Computed values

We ran r2SCAN+rVV10 on monoclinic Pb2SrGeTe4 (P2/m) and found that its electron effective mass m_n* (density of states) is 0.29 m0, its N_c at 300 K is 4e+18 cm⁻³, its E_CB2 − E_CB1 is 0.00 eV, its hole effective mass m_h* is 0.40 m0, its m_h* (DOS) is 0.35 m0 and its effective density of states for holes at T = 300 K is 5.1e+18 cm⁻³.

We ran r2SCAN on NaPbF5 (C2/c) and found that its electron effective mass m_n* (density of states) is 0.91 m0, its N_c at 300 K is 2.2e+19 cm⁻³, its E_CB2 − E_CB1 is 1.33 eV, its hole effective mass m_h* is 11 m0, its m_h* (DOS) is 10 m0 and its effective density of states for holes at T = 300 K is 8.3e+20 cm⁻³.

We ran r2SCAN on monoclinic TiK2Si6O15 (P2_1) and found that its electron effective mass m_n* (density of states) is 23 m0, its N_c at 300 K is 2.7e+21 cm⁻³, its E_CB2 − E_CB1 is 0.00 eV, its hole effective mass m_h* is 9.5 m0, its m_h* (DOS) is 9.6 m0 and its effective density of states for holes at T = 300 K is 7.4e+20 cm⁻³.

When monoclinic Cu2BaRb2H6 (C2/m) is calculated with r2SCAN, the electron effective mass m_n* (density of states) is 0.64 m0, the N_c at 300 K is 1.3e+19 cm⁻³, the E_CB2 − E_CB1 is 1.62 eV, the hole effective mass m_h* is 3.1 m0, the m_h* (DOS) is 7.5 m0 and the effective density of states for holes at T = 300 K is 5.1e+20 cm⁻³.